First-principles data

Within MACE-MPA-0 (machine-learned potential), SrInGaSnO6 in R3 is found to have a min. optical phonon freq. at Γ (imag. as negative) of 115.1 cm⁻¹.

BaTiF6 in Fm-3m was studied in HSEsol, where its min. optical phonon freq. at Γ (imag. as negative) equals 15.43 cm⁻¹.